{"compound": "TmCd₃", "space_group": "Cmcm", "method": "r²SCAN", "energy above hull (E_hull) [meV per atom]": 0.0, "density of states at the Fermi level [per eV per atom]": 0.40, "bare Sommerfeld coefficient [mJ/(mol K²)]": 3.76, "density [g/cm3]": 9.28}
{"compound": "MnRuAs", "space_group": "P6̄2m", "method": "r²SCAN", "energy above hull (E_hull) [meV per atom]": 0.0, "cohesion energy [eV/atom]": 4.52, "density of states at the Fermi level [per eV per atom]": 0.20, "bare Sommerfeld coefficient [mJ/(mol K²)]": 1.41, "density [g/cm3]": 8.66}
{"compound": "YScGa₄", "space_group": "F4̄3m", "method": "r²SCAN", "energy above hull (E_hull) [meV per atom]": 118, "cohesion energy [eV/atom]": 3.83, "density of states at the Fermi level [per eV per atom]": 0.35, "bare Sommerfeld coefficient [mJ/(mol K²)]": 4.86, "density [g/cm3]": 6.23}
{"compound": "ScRh₃C", "space_group": "Pm3̄m", "method": "r²SCAN", "lowest q = 0 optical phonon frequency ν_opt (minus sign if imaginary) [cm⁻¹]": 121.9, "mean linear thermal expansivity at 300 K [ppm/°C]": 8.178, "average Grüneisen parameter at 300 K": 2.109, "constant-pressure heat capacity at 300 K [J/(mol K)]": 111.40, "entropy at 298.15 K [J/(mol K)]": 147.85}
{"compound": "FeNi₃Pd₆", "space_group": "P2₁/m", "method": "r²SCAN", "energy above hull (E_hull) [meV per atom]": 64, "cohesion energy [eV/atom]": 4.35, "density of states at the Fermi level [per eV per atom]": 0.72, "bare Sommerfeld coefficient [mJ/(mol K²)]": 16.9, "density [g/cm3]": 10.65}
{"compound": "Ca₂PdGe₂", "space_group": "C2/m", "method": "r²SCAN", "energy above hull (E_hull) [meV per atom]": 4, "cohesion energy [eV/atom]": 4.00, "density of states at the Fermi level [per eV per atom]": 0.35, "bare Sommerfeld coefficient [mJ/(mol K²)]": 4.15, "density [g/cm3]": 5.06}
{"compound": "CaSnRuO6", "space_group": "P-31c", "method": "r²SCAN", "vib. entropy (50 K) [J/(mol K)]": 13.5, "vib. entropy (100 K) [J/(mol K)]": 45.9, "vib. entropy (200 K) [J/(mol K)]": 117.0, "vib. entropy (298 K) [J/(mol K)]": 180.0, "vib. entropy (600 K) [J/(mol K)]": 315.0, "vib. entropy (1000 K) [J/(mol K)]": 424.8}
{"compound": "Mg₂TaN₃", "space_group": "Cmc2₁", "method": "GGA-PBEsol", "lowest q = 0 optical phonon frequency ν_opt (minus sign if imaginary) [cm⁻¹]": 131.7, "mean linear thermal expansivity at 300 K [ppm/°C]": 4.257, "average Grüneisen parameter at 300 K": 0.645, "constant-pressure heat capacity at 300 K [J/(mol K)]": 108.36, "entropy at 298.15 K [J/(mol K)]": 100.80}
{"compound": "SrCuS₂O₆", "space_group": "P2₁", "method": "PET-OMat, harmonic, at constant volume, on a structure that the potential relaxed and DFT didn't", "lattice specific heat Cv at 298 K (harmonic phonons, ML potential) [J/(mol K)]": 176}
{"compound": "MoRu₃", "space_group": "P6₃/mmc", "method": "r²SCAN", "vib. entropy (50 K) [J/(mol K)]": 5.6, "vib. entropy (100 K) [J/(mol K)]": 32.4, "vib. entropy (200 K) [J/(mol K)]": 84.4, "vib. entropy (298 K) [J/(mol K)]": 120.4, "vib. entropy (600 K) [J/(mol K)]": 187.6, "vib. entropy (1000 K) [J/(mol K)]": 238.4}
{"compound": "CeZn2", "space_group": "Imma", "method": "r²SCAN", "energy above hull (E_hull) [meV per atom]": 0.0, "cohesion energy [eV/atom]": 2.66, "density of states at the Fermi level [per eV per atom]": 1.04, "bare Sommerfeld coefficient [mJ/(mol K²)]": 7.38, "density [g/cm3]": 7.08}
{"compound": "Dy₂Zn(SO₄)₂(TeO₃)₂", "space_group": "P1̄", "method": "r²SCAN", "vib. entropy (50 K) [J/(mol K)]": 38, "vib. entropy (100 K) [J/(mol K)]": 126, "vib. entropy (200 K) [J/(mol K)]": 294, "vib. entropy (298 K) [J/(mol K)]": 426, "vib. entropy (600 K) [J/(mol K)]": 722, "vib. entropy (1000 K) [J/(mol K)]": 970}
{"compound": "Mg₅Ag₄Ga₄", "space_group": "I4/m", "method": "r²SCAN", "energy above hull (E_hull) [meV per atom]": 112, "cohesion energy [eV/atom]": 2.48, "density of states at the Fermi level [per eV per atom]": 0.33, "bare Sommerfeld coefficient [mJ/(mol K²)]": 10.0, "density [g/cm3]": 5.61}
{"compound": "Ra2InZrO6", "space_group": "Fm-3m", "method": "r²SCAN", "energy above hull (E_hull) [meV per atom]": 54, "cohesion energy [eV/atom]": 5.55, "density of states at the Fermi level [per eV per atom]": 0.64, "bare Sommerfeld coefficient [mJ/(mol K²)]": 15.2, "density [g/cm3]": 8.04, "heat of formation with spin-orbit effects included [eV/atom]": -2.737}
{"compound": "MgCo₄B₄", "space_group": "P4₂/nmc", "method": "r²SCAN", "energy above hull (E_hull) [meV per atom]": 48, "cohesion energy [eV/atom]": 5.26, "density of states at the Fermi level [per eV per atom]": 0.35, "bare Sommerfeld coefficient [mJ/(mol K²)]": 7.47, "density [g/cm3]": 6.23}
{"compound": "YBO₃", "space_group": "P1̄", "method": "r²SCAN", "CV,m at 50 K [J/(mol K)]": 10.0, "CV,m at 100 K [J/(mol K)]": 33.0, "CV,m at 200 K [J/(mol K)]": 63.5, "CV,m at 298 K [J/(mol K)]": 81.0, "CV,m at 600 K [J/(mol K)]": 106.0, "CV,m at 1000 K [J/(mol K)]": 117.0}
{"compound": "PdCo₂Sn₂", "space_group": "Pmma", "method": "PBEsol+DMFT", "γel [mJ/(mol K²)]": 16.600}
{"compound": "Ti₂O", "space_group": "P4₂/mnm", "method": "PBEsol+DMFT", "γel [mJ/(mol K²)]": 5.298}
{"compound": "Sc₂NiCu", "space_group": "P4/mmm", "method": "r²SCAN", "energy above hull (E_hull) [meV per atom]": 9, "cohesion energy [eV/atom]": 4.51, "density of states at the Fermi level [per eV per atom]": 0.71, "bare Sommerfeld coefficient [mJ/(mol K²)]": 6.64, "density [g/cm3]": 5.42}
{"compound": "LaMnRuP₂", "space_group": "C2", "method": "PBEsol+DMFT", "γel [mJ/(mol K²)]": 9.270}
{"compound": "WNi4", "space_group": "I4/m", "method": "PBEsol+DMFT", "γel [mJ/(mol K²)]": 13.710}
{"compound": "MgCo₄Ga₁₁", "space_group": "P2/m", "method": "r²SCAN", "energy above hull (E_hull) [meV per atom]": 8, "cohesion energy [eV/atom]": 3.44, "density of states at the Fermi level [per eV per atom]": 0.31, "bare Sommerfeld coefficient [mJ/(mol K²)]": 11.7, "density [g/cm3]": 6.92}
{"compound": "Co₇Ag", "space_group": "P6̄m2", "method": "PBEsol+DMFT", "γel [mJ/(mol K²)]": 203.12}
{"compound": "Sr2Pt4Al3Sn", "space_group": "P-4m2", "method": "r²SCAN", "energy above hull (E_hull) [meV per atom]": 41, "cohesion energy [eV/atom]": 5.04, "density of states at the Fermi level [per eV per atom]": 0.45, "bare Sommerfeld coefficient [mJ/(mol K²)]": 10.6, "density [g/cm3]": 9.35, "heat of formation with spin-orbit effects included [eV/atom]": -0.976}
{"compound": "alpha-NaAsF₆", "method": "r²SCAN", "vib. entropy (50 K) [J/(mol K)]": 30.4, "vib. entropy (100 K) [J/(mol K)]": 70.4, "vib. entropy (200 K) [J/(mol K)]": 141.6, "vib. entropy (298 K) [J/(mol K)]": 198.4, "vib. entropy (600 K) [J/(mol K)]": 319.2, "vib. entropy (1000 K) [J/(mol K)]": 416.8}
{"compound": "La₁₂Ag₅In", "space_group": "Immm", "method": "r²SCAN", "energy above hull (E_hull) [meV per atom]": 38, "cohesion energy [eV/atom]": 3.75, "density of states at the Fermi level [per eV per atom]": 1.25, "bare Sommerfeld coefficient [mJ/(mol K²)]": 53.1, "density [g/cm3]": 6.68}
{"compound": "MnV3S6", "space_group": "P6322", "method": "r²SCAN", "energy above hull (E_hull) [meV per atom]": 39, "cohesion energy [eV/atom]": 4.62, "density of states at the Fermi level [per eV per atom]": 0.36, "bare Sommerfeld coefficient [mJ/(mol K²)]": 8.5, "density [g/cm3]": 3.92}
{"compound": "K₂ScUSe₄", "space_group": "P2/m", "method": "r²SCAN+rVV10", "energy above hull (E_hull) [meV per atom]": 20, "cohesion energy [eV/atom]": 4.60, "density of states at the Fermi level [per eV per atom]": 0.07, "bare Sommerfeld coefficient [mJ/(mol K²)]": 1.28, "density [g/cm3]": 5.01, "heat of formation with spin-orbit effects included [eV/atom]": -1.730}
{"compound": "Sc₃CrAl₃Ge₂", "space_group": "P6̄2m", "method": "r²SCAN", "energy above hull (E_hull) [meV per atom]": 20, "cohesion energy [eV/atom]": 4.41, "density of states at the Fermi level [per eV per atom]": 0.28, "bare Sommerfeld coefficient [mJ/(mol K²)]": 5.85, "density [g/cm3]": 4.32}
{"compound": "CaGa₂As₂", "space_group": "R3̄m", "method": "r²SCAN", "CV,m at 50 K [J/(mol K)]": 36.5, "CV,m at 100 K [J/(mol K)]": 80.5, "CV,m at 200 K [J/(mol K)]": 110.5, "CV,m at 298 K [J/(mol K)]": 118.0, "CV,m at 600 K [J/(mol K)]": 123.0, "CV,m at 1000 K [J/(mol K)]": 124.0}
{"compound": "ScZrSe3", "space_group": "C2/m", "method": "r²SCAN", "energy above hull (E_hull) [meV per atom]": 51, "cohesion energy [eV/atom]": 5.19, "density of states at the Fermi level [per eV per atom]": 0.38, "bare Sommerfeld coefficient [mJ/(mol K²)]": 4.50, "density [g/cm3]": 5.22}
{"compound": "Co₂Al₅-based alloy with site fractions of 2/8 Fe on the Co sublattice and 10/20 Ga on the Al sublattice", "method": "r²SCAN", "relative formation volume [%]": -12.8, "formation energy relative to the pure elements [eV/atom]": -0.256, "energy relative to the lowest-energy decomposition products [eV/atom]": 0.040}